Calculated properties

At the r²SCAN level, Al$_2$Cr$_3$O$_{12}$ (space group P2$_1$/c) shows a unit cell volume (68 atoms) of 909.2 Å³. According to GGA-PBE, Pd$_2$LiBi (space group Fm-3m) has a unit cell volume (16 atoms) of 282.9 Å³. According to GGA-PBEsol, Pb$_2$TiZrO$_6$ (space group P4mm) has a cell volume of 134.1 Å³ and a number of formula units Z of 1. According to PET-MAD-S 1.6 (machine-learned potential), Fr$_9$Bi$_2$Sb (space group Immm) (remark: doubtful: it relaxed to a cell whose proportions differ from the given one's by over 8%) has a volume of the unit cell of 1428 Å³ and a number of formula units Z of 2. According to LDA, CaNi$_3$Al$_2$ (space group P6/mmm) has a unit cell volume of 85.03 Å³ and a number of atoms in the cell of 6. According to MACE-MPA-0+D3(BJ) (machine-learned potential), HfZr2TiS8 (space group Amm2) has a cell volume V of 532.4 Å³ and a number of atoms in the cell of 24. At the rev-vdW-DF2 level, SnZr2Te3Se3 (space group P3m1) shows a cell volume (Z = 1) of 254.3 Å³. According to r2SCAN+rVV10, LaAsO$_3$ (space group P2$_1$/m) has a cell volume V (10 atoms) of 139.9 Å³. At the HSEsol level, RbKNaInCl6 (space group P21) shows a unit cell volume (Z = 2) of 577.4 Å³. At the r2SCAN+rVV10 level, TaAu (space group P4/mmm) shows a unit cell volume of 34.22 Å³, a number of formula units Z of 1 and a volume per atom of 17.11 Å³. According to RPBE, skutterudite RhSb$_3$ has a unit cell volume of 841.3 Å³ and a number of atoms in the cell of 32. According to PET-MAD-S 1.6 (machine-learned potential), MgZn4S5 (space group I-4m2) has a unit cell volume of 403.2 Å³ and a number of atoms in the cell of 20. According to r²SCAN, Fe$_2$Pd$_8$Al (space group C2/m) has a volume of the unit cell (22 atoms) of 317.2 Å³. According to PET-OMAD-S (machine-learned potential), Ga$_5$PAs$_4$ (space group I-4) has a unit cell volume of 442.9 Å³, a number of formula units Z of 2 and a volume per atom of 22.15 Å³. According to rVV10, CdI2-type CoBr$_2$ has a volume of the conventional unit cell (3 atoms) of 73.94 Å³ and a volume per atom of 24.65 Å³. At the LDA level, RuFe$_3$Pb$_4$ (space group R3) shows a cell volume (hexagonal axes, Z = 3) of 424.3 Å³. At the PBE+D3 level, GaSb shows a unit cell volume of 238.6 Å³ and a number of atoms in the cell of 8. According to LDA, MgCdSi$_2$P$_4$ (space group I-4) has a unit cell volume (16 atoms) of 329.6 Å³. According to r²SCAN, TiNb2Ni9 (space group I4/mmm) has a volume of the conventional unit cell (24 atoms) of 284.6 Å³. According to r2SCAN+rVV10, zinc-blende TcN has a unit-cell volume of 93.84 Å³ and a number of atoms in the cell of 8. According to r²SCAN, Tb$_6$Co$_2$Ga (space group Immm) has a unit-cell volume of 876.2 Å³, a number of atoms in the cell of 36 and a volume per atom of 24.34 Å³. According to r2SCAN+rVV10, K$_2$Be(CO$_3$)$_2$ (space group C2/c) has a volume of the unit cell of 600.2 Å³, a number of formula units Z of 4 and a volume per atom of 13.64 Å³. At the r2SCAN+rVV10 level, TlScF$_6$ (space group R-3) shows a cell volume V (hexagonal axes) of 343.2 Å³ and a number of formula units Z of 3. According to GGA-PBEsol, ScIn$_2$S$_4$Br (space group C2/m) has a cell volume of 353.0 Å³ and a number of formula units Z of 2. According to r2SCAN+rVV10, BaSrP2O7 (space group P21) has a volume of the unit cell of 337.7 Å³ and a number of formula units Z of 2. According to r²SCAN, Ti4SiC2N3 (space group R3m) has a unit-cell volume (hexagonal axes) of 284.3 Å³ and a number of formula units Z of 3. At the MEAM (force field) level, MnFe$_3$ (space group P6$_3$/mmc) shows a cell volume (8 atoms) of 95.10 Å³. At the r²SCAN level, Ca$_3$PaN$_4$ (space group P2/c) shows a volume of the unit cell of 243.2 Å³ and a number of atoms in the cell of 16. At the MACE-MPA-0+D3(BJ) (machine-learned potential) level, Sb4OSe4Te (space group Cm) shows a unit cell volume of 519.9 Å³ and a number of atoms in the cell of 20. According to r2SCAN+rVV10, Fe$_2$CoPt$_6$Ni$_3$ (space group C2/m) has a unit cell volume (Z = 2) of 319.3 Å³. According to GGA-PBEsol, SrCo$_2$Pb$_2$ (space group I4/mmm) has a volume of the conventional unit cell (10 atoms) of 217.9 Å³. At the r²SCAN level, Sr$_2$Pd$_3$CuBi$_4$ (space group P-4m2) shows a unit cell volume of 254.0 Å³ and a number of atoms in the cell of 10.